First-principles data

compound, symmetry, theory, result
Sc2S2Se, "P-3m1, #164", PET-OMat-S+D3(BJ) (machine-learned potential), conventional cell volume (Z = 1) 134.4 Å³
RbZr3C2O2, "P3m1, #156", DFT (PBEsol), conventional cell volume (Z = 1) 111.2 Å³
WMoSi4, "P2_1/m, #11", DFT (PBE), conventional cell volume 163.6 Å³; number of atoms in the cell 12; volume per atom 13.63 Å³
Ce2CuRuSi2, P-4m2, MACE-MPA-0 (machine-learned potential), conventional cell volume 116.3 Å³; number of formula units Z 1; volume per atom 19.39 Å³
WMn2B4, "Immm, #71", PET-OMat-S (machine-learned potential), conventional cell volume 119.5 Å³; number of atoms in the cell 14; volume per atom 8.532 Å³
RhSn, P63/mmc, DFT (PBEsol), conventional cell volume (4 atoms) 75.10 Å³
Ti4Nb4Mo4Co3Cu, "P-43m, #215", DFT (PBEsol), conventional cell volume 234.5 Å³; number of formula units Z 1
HfMn2Hg3, "P4/mmm, #123", DFT (r2SCAN), conventional cell volume 114.2 Å³; number of atoms in the cell 6; volume per atom 19.03 Å³
Sr4ZnO5, "P2_1, #4", DFT (r2SCAN), conventional cell volume 973.8 Å³; number of atoms in the cell 60
GdTi3Ni3Sn4, "R3m, #160", DFT (r2SCAN), conventional cell volume (hexagonal axes) 648.1 Å³; number of formula units Z 3; volume per atom 19.64 Å³
LaCuBN, "P4/nmm, #129", DFT (r2SCAN), conventional cell volume (Z = 2) 108.8 Å³
Ti3PtS6Se2, P3m1, r²SCAN+D3(BJ), conventional cell volume 242.7 Å³; number of atoms in the cell 12
LaGaN2, P21/c, DFT (PBE), conventional cell volume 247.5 Å³; number of formula units Z 4
KCdP, "P-6m2, #187", DFT (r2SCAN), conventional cell volume 84.60 Å³; number of atoms in the cell 3
VBiO5, C2/c, DFT-LDA, conventional cell volume (Z = 4) 426.9 Å³; volume per atom 15.25 Å³
PdCu3, "I4/mmm, #139", DFT (PBEsol), conventional cell volume 97.63 Å³; number of formula units Z 2